Simulation summary

β1-SiNi3
functional: PBE
heat of formation: -0.5 eV/atom
observed: formation enthalpy = -0.386 eV/atom (298 K)

RbCdI3·H2O in Cc
functional: r²SCAN+rVV10
heat of formation: -1.1 eV/atom